Ta₂Ru in P-3m1, substitutional Ti impurity at the Ta site (next to 5 Ru and 3 Ta), substitution level 1/24
functional: DFT-PBEsol
substitution energy: -0.43 eV

GaSH in P1, substitutional As impurity at the S site (site 1 of 2), substitution level 1/8
functional: rVV10
substitution energy: 2.14 eV